r2SCAN meta-GGA predicts that tetragonal Ti<sub>2</sub>RhPt (space group P4/mmm) (remark: metallic, and in good metals electrons carry most of the heat) has a B/G of 2.48, a longitudinal wave velocity of 5.42 km/s, a v<sub>t</sub> of 2.78 km/s, an average sound velocity of 3.11 km/s, a Debye temperature θ<sub>D</sub> of 375 K and a glass limit of κ<sub>lat</sub> of 1.0 W m⁻¹ K⁻¹.
r2SCAN meta-GGA gives cubic TiCoNiGe (space group F-43m) a magnetic moment per atom of 0.00 Bohr magnetons per atom.
SOGGA11 gives tetragonal Zr<sub>2</sub>As (space group I4/mmm) (at a pressure of 16 GPa) a lowest optical phonon frequency at Γ (imaginary shown as negative) of 101.3 cm^-1.
r2SCAN meta-GGA predicts that PtCuZn6 (space group R-3m) has a theoretical energy gap of 0.00 eV.
r2SCAN meta-GGA predicts that Pd5Bi (space group C2/m) has an intraband plasma frequency of 3.86 eV, a root mean square (RMS) electron velocity on the Fermi surface of 4.66 ×10⁵ m/s, a ρ<sub>0λ</sub> product of 16.3 ×10⁻¹⁶ Ω m², a minimum plasma energy ħω_p of 3.44 eV, a max. plasma freq. of 4.05 eV and a ρ<sub>0λ</sub> along the best axis of 14.7 ×10⁻¹⁶ Ω m².
HSE06 hybrid DFT predicts that the (100) surface of Sr2CoF6 (space group P21/c) (ending in F over Sr, F and F, from the bulk band edges) has a surface ionization energy of 5.92 eV.
r²SCAN+rVV10 gives tetragonal Cu<sub>2</sub>Mn<sub>4</sub>WTe<sub>8</sub> (space group P-42m) a cell volume per atom of 28.3 A^3/atom.
r²SCAN+rVV10 shifted to the HSE06 gap predicts that monoclinic C<sub>10</sub>H<sub>4</sub>Cl<sub>4</sub>N<sub>2</sub>O<sub>2</sub> (space group C2/c) has a long-wavelength refractive index of 1.86, an electronic dielectric constant of 3.44, a 589 nm refractive index of 1.93, a Δn(λ → ∞) of 0.251, a Δn at 589 nm of 0.302 and an Abbe value of 14.